Simulation summary

sulvanite NbCu₃S₄, Nb vacancy by HSE06 (remark: further charges may be stable) -> transition level above valence band (0/-1) 0.90 eV, transition level below conduction band (0/-1) 1.73 eV, transition level above valence band (-1/-2) 1.64 eV, transition level below conduction band (-1/-2) 0.99 eV
MgSiP₂ (Pna2₁), Mg vacancy by HSE06 (remark: further charges may be stable) -> transition level above valence band (+2/0) 0.58 eV, transition level below conduction band (+2/0) 1.97 eV, transition level above valence band (0/-1) 0.63 eV, transition level below conduction band (0/-1) 1.92 eV, transition level above valence band (-1/-2) 1.07 eV, transition level below conduction band (-1/-2) 1.48 eV
monoclinic Cu₂SiS₃, Ni replacing Cu, Wyckoff position 4a (0, 0.25, 0.5) by DD-RSH-CAM -> transition level above valence band (+1/0) 1.50 eV, transition level below conduction band (+1/0) 1.45 eV
monoclinic ZrO₂, In replacing Zr by PBE0 (remark: the host may rearrange around In_Zr(+1)) -> transition level above valence band (+1/0) 0.80 eV
cubic Y2O3 (Ia-3), Ca on Y's site next to a vacancy of Y by HSE06 (remark: the host may rearrange around Ca_Y–v_Y(-1)) -> transition level above valence band (-1/-3) 2.21 eV, transition level below conduction band (-1/-3) 3.45 eV
GaIn₃O₆ (Ia3̄), Mg replacing Ga by DD-RSH-CAM (remark: further charges may be stable) -> transition level above valence band (+1/0) 1.13 eV, transition level below conduction band (+1/0) 2.69 eV, transition level above valence band (0/-1) 1.39 eV, transition level below conduction band (0/-1) 2.43 eV
Hg₂AsO₄F (C2/c), N replacing O, on the 8f position with (x, y, z) = (0.2, 0.34, 0.68) by DD-RSH-CAM -> transition level above valence band (0/-1) 2.83 eV, transition level below conduction band (0/-1) 0.92 eV
CdTe (P6₄22), In replacing Cd by HSE06 -> transition level above valence band (+1/0) 0.92 eV, transition level below conduction band (+1/0) 0.00 eV [measured: CdTe (F-43m): defect level below the conduction band = 14 meV (for In, donor, Cd site), defect level below the conduction band = 14.5 meV (for In, donor)]
InZnAsTe (R3m), Zn vacancy by r2SCAN+rVV10 with HSE06 band edges -> transition level above valence band (0/-1) 0.04 eV, transition level below conduction band (0/-1) 0.98 eV, transition level above valence band (-1/-2) 0.14 eV, transition level below conduction band (-1/-2) 0.87 eV
Ca₂B₆O₁₁ (P2₁/c), N replacing O, Wyckoff 4e, x = 0.11, y = 0.64, z = 0.03 by r2SCAN with HSE06 band edges -> transition level above valence band (0/-1) 2.40 eV, transition level below conduction band (0/-1) 5.12 eV
Ga₂CaS₄ (Fddd), H interstitial by DD-RSH-CAM -> transition level above valence band (+1/-1) 2.56 eV, transition level below conduction band (+1/-1) 2.13 eV
Al₃InN₄ (Cm), In vacancy by HSE06 -> transition level above valence band (+3/+2) 0.44 eV, transition level below conduction band (+3/+2) 3.06 eV, transition level above valence band (0/-1) 1.63 eV, transition level below conduction band (0/-1) 1.87 eV, transition level above valence band (-1/-2) 2.09 eV, transition level below conduction band (-1/-2) 1.41 eV